{"formula": "F7Fe2Na", "sg": "#65", "xc": "PBE+U", "unit cell volume [Å³]": 254.4, "number of formula units Z": 2}
{"formula": "HgSe2", "sg": "#205", "xc": "PET-MAD-S 1.6 (machine-learned potential)", "unit cell volume (12 atoms) [Å³]": 313.0}
{"formula": "Tc2Yb", "sg": "#194", "xc": "DFT (PBEsol)", "unit cell volume [Å³]": 208.1, "number of formula units Z": 4, "volume per atom [Å³]": 17.34}
{"formula": "O4Pb3Zn", "sg": "#38", "xc": "DFT (r2SCAN)", "remark": "doubtful: two programs disagree under PBEsol", "unit cell volume (16 atoms) [Å³]": 310.0}
{"formula": "Cd3S2Se2Zn", "sg": "#160", "xc": "PET-OMat-S (machine-learned potential)", "unit cell volume (hexagonal axes) [Å³]": 634.1, "number of formula units Z": 3, "volume per atom [Å³]": 26.42}
{"formula": "C3In5N", "sg": "#186", "xc": "vdW-DF2", "unit cell volume [Å³]": 338.7, "number of formula units Z": 2}
{"formula": "LaMg2P3Zn", "sg": "#194", "xc": "DFT (PBEsol)", "unit cell volume [Å³]": 311.2, "number of atoms in the cell": 14}
{"formula": "hexagonal lanthana", "xc": "DFT (PBEsol)", "unit cell volume (5 atoms) [Å³]": 79.70}
{"formula": "CdZnSe2", "sg": "R3m", "xc": "AM05", "unit cell volume (hexagonal axes) [Å³]": 310.4, "number of formula units Z": 3}
{"formula": "copper aluminum telluride", "sg": "#166", "xc": "SevenNet-l3i5 (machine-learned potential)", "unit cell volume (hexagonal axes, Z = 3) [Å³]": 344.8}
{"formula": "CdF9Ni2Rb3", "sg": "#164", "xc": "r2SCAN+U", "unit cell volume [Å³]": 219.5, "number of formula units Z": 1}
{"formula": "Ru4RhAg", "sg": "P-6m2", "xc": "DFT (PBEsol)", "unit cell volume (Z = 1) [Å³]": 83.49}
{"formula": "Ag3Co", "sg": "#221", "xc": "DFT (PBEsol)", "unit cell volume (4 atoms) [Å³]": 61.09}
{"formula": "chromium monoboride", "sg": "#62", "xc": "DFT (r2SCAN)", "unit cell volume (8 atoms) [Å³]": 65.96}
{"formula": "AcAlPt", "sg": "#198", "xc": "DFT (r2SCAN)", "unit cell volume (12 atoms) [Å³]": 308.0}
{"formula": "BaCrS2Br", "sg": "P4/mmm", "xc": "r2SCAN+rVV10", "unit cell volume [Å³]": 116.1, "number of atoms in the cell": 5}